Calculated properties

| compound | symmetry | system | functional | result |
|---|---|---|---|---|
| Cu₄AgSn | F4̄3m | recoil-free γ-ray resonance absorption by tin-119 | r²SCAN | isomeric shift of Sn referred to CaSnO₃ or SnO₂ 1.84 mm/s; quadrupole splitting ΔE_Q of Sn 0.00 mm/s |
| Ac₂Mn₂O₃Se₂ | I4/mmm | - | r²SCAN | V_zz(Mn) -7.32 ×10²¹ V/m²; EFG asymmetry parameter η at the Mn site 0.08; magnitude of C_Q(Mn) 58.4 MHz; highest ν_NQR(Mn) 17.5 MHz; V_zz(Ac) 18.7 ×10²¹ V/m²; EFG asymmetry parameter η at the Ac site 0.00 |
| Cs₄SrH₆ | R3̄c | - | r2SCAN+rVV10 | mean net atomic charge of Cs from Bader analysis 0.76 e; mean net atomic charge of Sr from Bader analysis 1.49 e; mean net atomic charge of H from Bader analysis -0.76 e |
| B2 YAg(110)/β-Ba₂TiO₄(010) junction | - | - | r2SCAN+rVV10 | shortest distance across the interface 2.16 Å; interface dipole barrier 2.03 eV |
| BiNi4O8 | R-3 | - | r2SCAN+U | shortest Ni–O bond length 1.88 Å; shortest Bi–O bond length 2.16 Å |
| Ac2Al3Si | Pmm2 | - | r²SCAN | bare conduction-electron plasma energy E_p 3.18 eV; minimum Drude plasma frequency over polarization directions 2.79 eV; lowest plasmon excitation energy 12.44 eV; solar absorptance α_s (opaque) 48 %; daylight transmission at 10 nm thickness 27 %; hyperbolic bandwidth 0.00 eV |
| zirconium monogermanide (ZrGe) | Pnma | - | r²SCAN | modulus of elasticity in shear 76 GPa; Young's modulus E 191 GPa |
| Sr₃InCrO₆ | R3̄c | - | r2SCAN+U | Néel point 6.5 K; T_MF 19 K; Curie–Weiss temperature -21 K; spin wave (SW) bandwidth W_SW 3.3 meV; maximum spin-wave velocity 2.7 km s⁻¹; lowest magnon propagation speed 0.52 km s⁻¹ |